[strained cells' levels (r²SCAN, without spin-orbit coupling)] Zn2Si2SbP3 [No. 5]: hole deformation potential = 1.9 eV